Computed values

* Cs4AgBi [C2/c]: DFT-r2SCAN theoretical band gap 0.48 eV
* CoRh2Te2 [Ibam]: DFT-r2SCAN theoretical band gap 0.00 eV
* TlTeS [Cmcm], at 4.5 GPa: DFT-PBEsol theoretical band gap 0.00 eV
* Cs2PbCl2At2 [I4/mmm]: B3LYP theoretical band gap 3.52 eV
* Cs3Tm3PuS8 [R-3m]: DFT-HSE06 (remark: 4f levels left out) theoretical band gap 1.93 eV
* La3SnN2 [I4/mmm], at 3 GPa: HSE12s theoretical band gap 0.00 eV
* tetragonal FeTe [P4/nmm]: r²SCAN0 theoretical band gap 3.19 eV
* HoCoO3 [Pnma], on the r2SCAN+U structure: r²SCANh (remark: 4f levels left out) theoretical band gap 2.49 eV
* Au2Sn [Cmc21]: r²SCAN+SOC theoretical band gap 0.00 eV
* ScIn3S6 [I41/amd]: DD-RSH-CAM with spin-orbit coupling theoretical band gap 2.16 eV
* Fe2PdAl3 [P4/mmm]: DFT-r2SCAN theoretical band gap 0.00 eV
* SbOF [Pnma]: DFT-HSE06 theoretical band gap 4.07 eV
* BaCa26(O2)27 [I4/mmm]: DFT-HSE06 theoretical band gap 4.94 eV
* CaCu3Co4O12 [Im-3]: DFT-r2SCAN theoretical band gap 0.00 eV
* PbMg2ZnSe4 [Pm]: SCAN theoretical band gap 1.24 eV
* YPd4Cu2Ga [R-3m]: DFT (LDA) theoretical band gap 0.00 eV
* CoPd2Au [P4/mmm]: DFT-HSE06 theoretical band gap 0.00 eV
* SbSBr [Pnma], on the r2SCAN+rVV10 structure: evGW0 theoretical band gap 2.75 eV; vs measured: band gap = 2.22 eV (SbSI type)
* CsIF2 [P63/mmc]: DFT-r2SCAN theoretical band gap 3.00 eV
* BaIr2Cu [R3m]: DFT-HSE06 theoretical band gap 0.00 eV
* Nb3Pd [Cmmm]: r²SCAN+rVV10 theoretical band gap 0.00 eV
* In2TeO5 [P-1]: DFT-HSE06 theoretical band gap 3.60 eV
* MgCd4Zn3S8 [P3m1], +1.6% uniaxial strain along [0001], other dimensions held: DFT-HSE06 theoretical band gap 2.30 eV
* Pt2SbAs [P3m1]: DFT-HSE06 theoretical band gap 0.00 eV